Compound	Symmetry	Functional	Remark	Result
cubic PrIrTe	F-43m, #216	r2SCAN+rVV10	4f moments left out	magnetic moment 0.00 μB per formula unit
Ba5Sb2Te5F6	P4mm	rev-vdW-DF2	-	total spin moment per formula unit 0.00 μB